Simulation summary

r2SCAN gives SrLa₂ZrO₆ (R-3) a volume of the conventional unit cell (hexagonal axes, 30 atoms) of 481.0 Å³.